| Compound | Symmetry | System | Theory | Remark | Result |
|---|---|---|---|---|---|
| ScZrP2(110) surface | #123 | - | r²SCAN | - | WF 3.73 eV |
| Pd2Pt8Zn | #12 | - | r²SCAN | - | avg. Bader vol. (Pd) 13.9 Å^3; avg. Bader vol. (Pt) 16.0 Å^3; avg. Bader vol. (Zn) 9.6 Å^3 |
| Pr2Cd6O8(O2) | #2 | - | r²SCAN | - | D_calc 7.27 g/cc; signed distance to the hull of all other phases (positive above) 114 meV/atom |
| Ba3MgSi2 | Ibam | at 600 K | r²SCAN | - | phonon thermal conductivity in the a direction inside one 100 nm grain 0.58 W/m·K; lattice contribution to the thermal conductivity along b within one grain of size 100 nm 0.57 W/m·K; intragranular κ_lat along the c axis (grain size 100 nm) 0.76 W/m·K |
| C7H9NO4S | #2 | - | r2SCAN+rVV10 | - | Pugh's ratio B/G 1.97; longitudinal sound velocity 4.41 km s⁻¹; shear wave velocity 2.43 km s⁻¹; Debye velocity 2.71 km s⁻¹; T_Debye 391 K; theoretical minimum κ_L 1.2 W/m·K |
| Fe2AsPTe2 | #2 | - | r2SCAN+rVV10 | - | volume per atom 17.1 Å³/atom |
| Ni3Ru–silica interface | - | - | r²SCAN | a learned potential made the glass | effective work function (EWF) 4.334 eV; work function Φ of the detached electrode 4.470 eV; work of separation W_sep without relaxation 0.985 J m-2 |
| CuBe2GaSe4 | #121 | holes | r2SCAN + SOC | - | peak thermoelectric power factor per relaxation time at 300 K for a thermopower magnitude of 100 μV/K or more 12 ×10¹⁰ W/(m K² s) |
| Li2Sr3In | #164 | - | r²SCAN | - | plasma frequency 2.05 eV; v_F,rms 2.88 ×10⁵ m/s; ρ_0λ product 36.6 ×10⁻¹⁶ Ω m²; minimum plasma energy ħω_p 2.00 eV; ħω_p (max) 2.08 eV; electrical resistivity times electron mean free path (ρ·λ) for transport along the best axis 35.4 ×10⁻¹⁶ Ω m² |
| Mg6NPSb2 | #225 | - | PBEsol | - | stiffness matrix element C44 37.47 GPa; polycrystalline Poisson's ratio ν (Hill average) 0.237; longitudinal acoustic velocity (polycrystalline average) 5.747 km s⁻¹; polycrystalline shear wave velocity 3.374 km s⁻¹; Θ_D (elastic) 415.8 K |
| Na5Sm4Si4O16F | #82 | - | r²SCAN | signs depend on the cell's orientation | piezoelectric charge constant (d14) -1.0 pC/N; piezoelectric charge constant (d15) -0.4 pC/N; piezoelectric charge constant (d31) -2.1 pC/N; piezoelectric charge constant (d36) -6.1 pC/N |
| ordered Ba0.25Ca0.75MgBiH | #107 | - | PBEsol | - | bulk modulus B 38 GPa |